Computed values

Task: estimate the r2SCAN result for orthorhombic Sc3Cu [Cmcm, orthorhombic].
Answer: density of states at the Fermi level 0.86 per eV per atom

Task: estimate the r2SCAN+rVV10 result for orthorhombic WTe2I [Pmmn, orthorhombic].
Answer: density of states at the Fermi level 0.36 per eV per atom